| Crystal | Symmetry | Theory | Adsorption energy of intact H2 (RPBE) [eV] |
|---|---|---|---|
| TiAl2Si(112) surface | I4/mmm, tetragonal | RPBE | -0.15 |